DFT results

Calculations on diffusion of In-site Sc via In vacancies in zinc-blende InP (3- charge state) with DFT-HSE06 (remark: this method missed its lab check) yield a migration barrier (in all three dimensions) of 1.68 eV.
Calculations on FeNi$_2$S$_4$ (space group C2/m, #12) (lattice fixed to that of FeNi$_2$Se$_4$) with DFT-PBEsol (remark: doubtful: it relaxed to a cell whose proportions differ from the given one's by over 8%; without LO-TO splitting) yield a highest zone-center phonon frequency of 301 cm⁻¹.
With DFT-HSE06, we obtain for a C-for-N substitution (next to 4 Sc and 2 Y) in YSc$_2$N$_3$ (space group Pmmn, #59) (dopant: C, 2.78%) (remark: doubtful: the run may have ended in a false, metastable or unconverged electronic or spin state) a computed widest gap near the Fermi level of 0.637 eV, a computed gap between filled and empty levels of 0.000 eV, a net spin moment of the cell of 0.250 μB and a largest spin moment on one atom of 0.112 μB.
With DFT-PBEsol, we obtain for YScAuAg (space group F-43m, #216) an elastic constant C44 of 25.54 GPa, a Drude plasma energy (mean over directions) of 4.170 eV, a resistivity times mean free path, ρλ (mean over directions) of 14.14 10⁻¹⁶ Ω m², a Poisson's ratio (Hill average) of 0.379, a longitudinal speed of sound in a polycrystal of 3.815 km/s and a transverse speed of sound in a polycrystal of 1.683 km/s.